DFT results

With revPBE, we obtain for CdCl2 [R-3m] (remark: it relaxed far from the starting structure) a unit cell volume (hexagonal axes) of 324.4 Å³, a number of atoms in the cell of 9 and a volume per atom of 36.04 Å³.
With r2SCAN+rVV10, we obtain for monoclinic Pb3SnSe4 [C2/m, #12] a unit-cell volume of 454.7 Å³, a number of formula units Z of 2 and a volume per atom of 28.42 Å³.
Calculations on orthorhombic Y2SiSe [Cmcm, #63] with r2SCAN meta-GGA yield a volume of the unit cell of 366.2 Å³ and a number of formula units Z of 4.
With r2SCAN meta-GGA, we obtain for trigonal KSc6Zr2N9 [P-3m1, #164] a volume of the unit cell (Z = 1) of 221.4 Å³.
With DFT (PBEsol), we obtain for AlB2-type ZrB2 [P6/mmm] a unit-cell volume of 30.23 Å³, a number of formula units Z of 1 and a volume per atom of 10.08 Å³.
Calculations on rhombohedral ZnCdSn2O6 [R3, #146] with DFT (PBEsol) yield a unit cell volume (hexagonal axes) of 366.1 Å³ and a number of atoms in the cell of 30.
With r2SCAN meta-GGA, we obtain for rhombohedral Sc3RhO6 [R-3, #148] a conventional cell volume (hexagonal axes, Z = 6) of 697.2 Å³.
Calculations on hexagonal BN [P-6m2, #187] with GFN1-xTB (tight binding) yield a cell volume of 37.04 Å³, a number of atoms in the cell of 4 and a volume per atom of 9.260 Å³.
Calculations on AgMgInS3 [Cm] with SCAN+rVV10 yield a conventional cell volume (Z = 2) of 281.9 Å³ and a volume per atom of 23.49 Å³.
With r2SCAN meta-GGA, we obtain for monoclinic La3Y2LuSb3As3 [Cm, #8] a unit-cell volume of 706.5 Å³, a number of atoms in the cell of 24 and a volume per atom of 29.44 Å³.
Calculations on monoclinic GaI2 [C2/m, #12] with HSE06+D3(BJ) yield a volume of the unit cell of 466.2 Å³ and a number of formula units Z of 4.
Calculations on rhombohedral Ta3V3Nb [R-3, #148] with DFT (PBEsol) yield a unit cell volume (hexagonal axes, Z = 6) of 657.8 Å³ and a volume per atom of 15.66 Å³.
Calculations on tetragonal TaIr [P4/mmm, #123] with r2SCAN meta-GGA yield a unit-cell volume of 31.68 Å³, a number of formula units Z of 1 and a volume per atom of 15.84 Å³.
Calculations on orthorhombic AlGaB4 [Immm, #71] with DFT (PBEsol) yield a conventional cell volume of 106.5 Å³ and a number of formula units Z of 2.
Calculations on Ca2FeRuB2 [P-4m2] with r2SCAN+rVV10 yield a unit-cell volume (Z = 1) of 112.6 Å³ and a volume per atom of 18.77 Å³.
With r2SCAN meta-GGA, we obtain for TiNi5 [Cmmm] a volume of the unit cell of 132.8 Å³ and a number of formula units Z of 2.
With SCAN+rVV10, we obtain for WO3 [P6/mmm] a volume of the unit cell (4 atoms) of 42.34 Å³.
Calculations on cubic NaCrF6 [Fm-3m, #225] with r2SCAN meta-GGA yield a volume of the unit cell of 524.5 Å³ and a number of atoms in the cell of 32.
Calculations on tetragonal Sr2HfNbO6 [P4/mmm, #123] with r2SCAN meta-GGA yield a unit cell volume of 135.7 Å³, a number of formula units Z of 1 and a volume per atom of 13.57 Å³.
With r2SCAN meta-GGA, we obtain for triclinic Cu2Zr2O5 [P-1, #2] a volume of the conventional unit cell of 266.0 Å³ and a number of atoms in the cell of 18.
With DFT (PBEsol), we obtain for VNbN2 [P321] a unit-cell volume (12 atoms) of 122.5 Å³.
With r2SCAN meta-GGA, we obtain for tetragonal Li2TlI3 [P-4m2, #115] a volume of the conventional unit cell of 208.0 Å³ and a number of formula units Z of 1.
Calculations on BaRu2Cd [R-3m] with DFT-LDA yield a unit cell volume (hexagonal axes) of 296.8 Å³, a number of formula units Z of 3 and a volume per atom of 24.74 Å³.
Calculations on IrSnS [P21/c] with r2SCAN meta-GGA yield a volume of the conventional unit cell of 226.5 Å³ and a number of atoms in the cell of 12.